[MACE-MPA-0 (machine-learned potential)] Mg2Y3Hf (space group P4/mmm): shear modulus (Hill average) = 22.98 GPa, Young's modulus (Hill average) = 59.17 GPa, elastic constant C11 = 80.12 GPa, elastic constant C12 = 18.26 GPa, elastic constant C13 = 41.94 GPa, elastic constant C33 = 53.48 GPa
[PET-OMAD-S (machine-learned potential)] ordered AlP₀.₅As₀.₂₅Sb₀.₂₅ (space group I4̄2m): shear modulus (Hill average) = 36.30 GPa, Young's modulus (Hill average) = 92.75 GPa, elastic constant C11 = 103.1 GPa, elastic constant C12 = 54.16 GPa, elastic constant C13 = 52.47 GPa, elastic constant C33 = 100.5 GPa
[r2SCAN] InAl₅As₃Bi₃ (space group P3m1), using the InAl₅As₃Sb₃ cell parameters: shear modulus (Hill average) = 31.92 GPa, Young's modulus (Hill average) = 82.36 GPa, elastic constant C11 = 113.8 GPa, elastic constant C12 = 43.17 GPa, elastic constant C13 = 37.39 GPa
[SevenNet-l3i5 (machine-learned potential)] Cs2SiH2F4 (space group C2/m): shear modulus (Hill average) = 4.52 GPa, Young's modulus (Hill average) = 11.82 GPa, Poisson's ratio (Hill average) = 0.308, longitudinal speed of sound in a polycrystal = 2.134 km/s, transverse speed of sound in a polycrystal = 1.124 km/s, elastic Debye temperature = 139.8 K
[SevenNet-0+D3(BJ) (machine-learned potential)] ScNbO4 (space group P21/c): shear modulus (Hill average) = 77.29 GPa, Young's modulus (Hill average) = 204.8 GPa, highest zone-centre vibration of the computed cell = 791.5 cm⁻¹, Poisson's ratio (Hill average) = 0.325, longitudinal speed of sound in a polycrystal = 8.044 km/s, transverse speed of sound in a polycrystal = 4.097 km/s
[MACE-MPA-0 (machine-learned potential)] Hf2CoPdGe2 (space group P3m1): shear modulus (Hill average) = 60.66 GPa, Young's modulus (Hill average) = 159.0 GPa, elastic constant C11 = 246.1 GPa, elastic constant C12 = 139.0 GPa, elastic constant C13 = 92.78 GPa, elastic constant C33 = 166.1 GPa
[MACE-MPA-0+D3(BJ) (machine-learned potential)] BaSrTe2O6 (space group R-3): shear modulus (Hill average) = 18.49 GPa, Young's modulus (Hill average) = 48.29 GPa, elastic constant C11 = 93.44 GPa, elastic constant C12 = 46.03 GPa, elastic constant C13 = 27.07 GPa, elastic constant C33 = 37.83 GPa
[MACE-MPA-0 (machine-learned potential)] AlGaSiO₅ (space group Cmc2₁): shear modulus (Hill average) = 91.01 GPa, Young's modulus (Hill average) = 238.4 GPa, highest zone-centre vibration of the computed cell = 919.5 cm⁻¹, energy of mixing from Al2SiO5 and Ga2SiO5 in the Cmcm structure = 2.052 meV/atom, Poisson's ratio (Hill average) = 0.309, longitudinal speed of sound in a polycrystal = 8.756 km/s
[PBEsol] CrCoFe₆ (space group I4/mmm) (remark: doubtful): shear modulus (Hill average) = 93.80 GPa, Young's modulus (Hill average) = 246.3 GPa, Poisson's ratio (Hill average) = 0.313, longitudinal speed of sound in a polycrystal = 6.371 km/s, transverse speed of sound in a polycrystal = 3.323 km/s, elastic Debye temperature = 499.3 K
[MACE-MPA-0 (machine-learned potential)] Mn5P3 (space group I4/mcm): shear modulus (Hill average) = 61.30 GPa, Young's modulus (Hill average) = 159.1 GPa, elastic constant C11 = 212.4 GPa, elastic constant C12 = 85.46 GPa, elastic constant C13 = 113.2 GPa, elastic constant C33 = 143.0 GPa
[PET-OMat-S (machine-learned potential)] YNi₂GeAs (space group I4mm): shear modulus (Hill average) = 47.25 GPa, Young's modulus (Hill average) = 124.6 GPa, elastic constant C11 = 183.5 GPa, elastic constant C12 = 56.33 GPa, elastic constant C13 = 94.38 GPa, elastic constant C33 = 176.1 GPa
[PBEsol] AgCu2PTe4 (space group I-42m): shear modulus (Hill average) = 20.30 GPa, Young's modulus (Hill average) = 54.59 GPa, elastic constant C11 = 77.48 GPa, elastic constant C12 = 51.67 GPa, elastic constant C13 = 49.99 GPa, elastic constant C33 = 69.78 GPa
[PET-OMat-S (machine-learned potential)] Ag₂AuIn (space group P4/mmm): shear modulus (Hill average) = 16.09 GPa, Young's modulus (Hill average) = 45.41 GPa, elastic constant C11 = 97.82 GPa, elastic constant C12 = 89.82 GPa, elastic constant C13 = 72.38 GPa, elastic constant C33 = 101.7 GPa
[PET-OMAD-S (machine-learned potential)] Ge3Si2C (space group P3m1): shear modulus (Hill average) = 52.07 GPa, Young's modulus (Hill average) = 131.1 GPa, elastic constant C11 = 153.8 GPa, elastic constant C12 = 56.36 GPa, elastic constant C13 = 46.06 GPa, elastic constant C33 = 218.1 GPa
[PBEsol] Ba₄SbCl₅ (space group Immm): shear modulus (Hill average) = 11.90 GPa, Young's modulus (Hill average) = 31.09 GPa, highest zone-centre vibration of the computed cell = 178.0 cm⁻¹, Poisson's ratio (Hill average) = 0.306, longitudinal speed of sound in a polycrystal = 3.323 km/s, transverse speed of sound in a polycrystal = 1.757 km/s
[MACE-MPA-0 (machine-learned potential)] CoPtNiCuAl₄ (space group I4mm): shear modulus (Hill average) = 52.32 GPa, Young's modulus (Hill average) = 142.0 GPa, highest zone-centre vibration of the computed cell = 337.9 cm⁻¹, energy of mixing from Co2NiCuAl4 and Pt2NiCuAl4 in the P4mm structure = 8.959 meV/atom, Poisson's ratio (Hill average) = 0.357, longitudinal speed of sound in a polycrystal = 5.476 km/s
[PBEsol] Ge3S2Te (space group P-3m1): shear modulus (Hill average) = 49.11 GPa, Young's modulus (Hill average) = 117.9 GPa, elastic constant C11 = 127.6 GPa, elastic constant C12 = 28.40 GPa, elastic constant C13 = 43.39 GPa, elastic constant C33 = 105.5 GPa
[PBEsol] Sr₃Sc₂O₅Te (space group P4/mmm): shear modulus (Hill average) = 47.75 GPa, Young's modulus (Hill average) = 121.4 GPa, elastic constant C11 = 174.2 GPa, elastic constant C12 = 98.28 GPa, elastic constant C13 = 46.34 GPa
[SevenNet-l3i5 (machine-learned potential)] ordered RbIn₀.₅Ga₀.₅S₂ (space group P2/m): shear modulus (Hill average) = 17.79 GPa, Young's modulus (Hill average) = 47.37 GPa, Poisson's ratio (Hill average) = 0.331, longitudinal speed of sound in a polycrystal = 4.157 km/s, transverse speed of sound in a polycrystal = 2.087 km/s, elastic Debye temperature = 239.7 K
[MACE-MPA-0 (machine-learned potential)] BaAu₂P₄ (space group I4/mmm): shear modulus (Hill average) = 11.70 GPa, Young's modulus (Hill average) = 33.31 GPa, elastic constant C11 = 102.5 GPa, elastic constant C12 = 57.15 GPa, elastic constant C13 = 66.71 GPa, elastic constant C33 = 76.97 GPa
[PET-OMat-S (machine-learned potential)] Co4Si (space group I4/m): shear modulus (Hill average) = 86.19 GPa, Young's modulus (Hill average) = 223.6 GPa, elastic constant C11 = 268.6 GPa, elastic constant C12 = 136.2 GPa, elastic constant C13 = 145.5 GPa, elastic constant C33 = 259.7 GPa
[CHGNet 0.3.0 (machine-learned potential)] Rb2NiPbO4 (space group P2/m): shear modulus (Hill average) = 34.08 GPa, Young's modulus (Hill average) = 88.53 GPa, Poisson's ratio (Hill average) = 0.299, longitudinal speed of sound in a polycrystal = 4.239 km/s, transverse speed of sound in a polycrystal = 2.271 km/s, elastic Debye temperature = 301.4 K